Simulation summary

## CuGa3O6 [#8]
r2SCAN+U results
total magnetic moment per formula unit: 0.00 μB

## Ca2FeO2F2 [#139]
r2SCAN+rVV10 results
remark: another spin order may be lower
total magnetic moment per formula unit: 3.61 μB

## Y2Co2O7 [#227]
r2SCAN+U results
total magnetic moment per formula unit: 0.00 μB

## Li2MgCd [#216]
DFT-r2SCAN results
total magnetic moment per formula unit: 0.00 μB

## FeAl2BO6 [Pmn21]
r2SCAN+U results
total magnetic moment per formula unit: 0.00 μB

## Ba5Bi2Te2 [#63]
r2SCAN+rVV10 results
total magnetic moment per formula unit: 0.00 μB

## Zr3SnO8 [P-1]
DFT-r2SCAN results
total magnetic moment per formula unit: 0.00 μB

## CsRbIr2Ta2O12 [Imm2]
DFT-r2SCAN results
total magnetic moment per formula unit: 0.00 μB

## UCo2Ge2 [#139]
DFT-r2SCAN results
total magnetic moment per formula unit: 0.29 μB

## Mg2Tc(BF4)6 [#2]
r2SCAN+rVV10 results
remark: the magnetic order is undecided
total magnetic moment per formula unit: 5.00 μB

## NdCoSi [#129]
DFT-r2SCAN results
remark: 4f moments left out
total magnetic moment per formula unit: 0.00 μB

## ScVCrSn [F-43m]
r2SCAN+rVV10 results
total magnetic moment per formula unit: 0.00 μB

## ZrBe2 [#191]
DFT-r2SCAN results
total magnetic moment per formula unit: 0.00 μB

## Ti6Cd2C [#225]
DFT-PBEsol results
remark: another spin order may be lower
total magnetic moment per formula unit: 0.97 μB

## CdAl4Sb4S [#8]
DFT-HSE06 results
total magnetic moment per formula unit: 0.00 μB

## Zr3Nb2GaAl3 [#193]
DFT-r2SCAN results
total magnetic moment per formula unit: 0.00 μB

## MnGa2O4 [#227]
r2SCAN+U results
total magnetic moment per formula unit: 0.00 μB

## Li3TcO5 [#2]
DFT-r2SCAN results
total magnetic moment per formula unit: 0.00 μB

## PtPdFe2 [P4mm]
DFT-PBE results
remark: another spin order may be lower
total magnetic moment per formula unit: 6.24 μB

## bromellite (BeO)
r2SCAN+rVV10 results
total magnetic moment per formula unit: 0.00 μB

## SrI2 [#12]
DFT (LDA) results
total magnetic moment per formula unit: 0.00 μB

## BaCuO2 [#51]
r2SCAN+rVV10 results
remark: another spin order may be lower
total magnetic moment per formula unit: 0.99 μB

## AlOsO4 [#14]
DFT-r2SCAN results
total magnetic moment per formula unit: 0.00 μB

## Ni7Cu5 [P63]
DFT-r2SCAN results
remark: the magnetic order is undecided
total magnetic moment per formula unit: 0.00 μB